First-principles data

Compound & Symmetry & Functional & Result \\
\hline
trigonal barium tetragermanate (BaGe₄O₉) & P321 & r2SCAN meta-GGA & unit-cell volume 559.0 Å³; number of atoms in the cell 42 \\
Y2O2BrI & P4mm & r2SCAN+D3(BJ)-ATM & cell volume (6 atoms) 132.9 Å³; volume per atom 22.14 Å³ \\
orthorhombic NaLiCu₂S₂ & Pmc2₁ & r2SCAN meta-GGA & conventional cell volume 232.9 Å³; number of atoms in the cell 12 \\
tetragonal Ba₂S & P4₂/mnm & r2SCAN+rVV10 & unit cell volume 257.5 Å³; number of atoms in the cell 6 \\
monoclinic Rb₂AgCl₇ & C2/m & r2SCAN+rVV10 & unit-cell volume (20 atoms) 578.0 Å³ \\
CsLiMg2Bi2 & P-3m1 & r2SCAN meta-GGA & unit cell volume (6 atoms) 195.8 Å³ \\
orthorhombic Sn₄Co₂PdNi & Amm2 & PET-OMat-S (machine-learned potential) & unit cell volume (Z = 2) 280.3 Å³ \\
La3Fe4Al2 & C2/m & r2SCAN meta-GGA & cell volume (18 atoms) 392.0 Å³; volume per atom 21.78 Å³ \\
CdI2-type hafnium disulphide & - & optB88-vdW & unit cell volume (Z = 1) 66.88 Å³ \\
MgPtSi & Pnma & r2SCAN meta-GGA & unit-cell volume (12 atoms) 191.5 Å³ \\
B1 hafnium monocarbide & - & DFT-LDA & unit cell volume (Z = 4) 96.01 Å³; volume per atom 12.00 Å³ \\
rhombohedral CaSi(BO₃)₂ & R3̄ & r2SCAN meta-GGA & unit cell volume (hexagonal axes, 30 atoms) 282.6 Å³ \\
hexagonal Ba₃NbBi₅ & P6₃/mcm & r2SCAN+rVV10 & unit cell volume (18 atoms) 610.9 Å³ \\
indium(III) antimonide-I & - & PET-MAD-S 1.6+D3(BJ) (machine-learned potential) & unit cell volume 275.4 Å³; number of atoms in the cell 8 \\
triclinic C₆H₉ClCuN₂O₄ & P1̄ & r2SCAN+rVV10 & unit cell volume (46 atoms) 427.3 Å³; volume per atom 9.290 Å³ \\
rhombohedral Na₄Sn₂Si₃O₁₂ & R3̄c & r2SCAN meta-GGA & unit-cell volume (hexagonal axes, 126 atoms) 1555 Å³; volume per atom 12.34 Å³ \\
CaTi4N5 & I4/m & r2SCAN meta-GGA & cell volume (Z = 2) 204.2 Å³ \\
hexagonal niobium(IV) carbide (NbC) & P6̄m2 & DFT (PBEsol) & unit cell volume (Z = 1) 22.67 Å³ \\
orthorhombic Sr₂CoRuFe₂Si₄ & C222 & HSE06 hybrid DFT & volume of the unit cell 345.7 Å³; number of atoms in the cell 20 \\
TaMoN2 & Pmm2 & MACE-MPA-0 (machine-learned potential) & cell volume V (4 atoms) 41.92 Å³ \\
NaCl-type strontium monotelluride & - & r2SCAN-L & cell volume (8 atoms) 297.6 Å³ \\
orthorhombic Ba₂GdInTe₅ & Cmc2₁ & HSE06+D3 & volume of the conventional unit cell (Z = 4) 1236 Å³ \\
tetragonal Ti₂Au & I4/mmm & DFT (PBEsol) & volume of the unit cell 99.20 Å³; number of atoms in the cell 6; volume per atom 16.53 Å³ \\
orthorhombic Ga₂S₂Te & Immm & SevenNet-l3i5 (machine-learned potential) & unit-cell volume 237.9 Å³; number of atoms in the cell 10 \\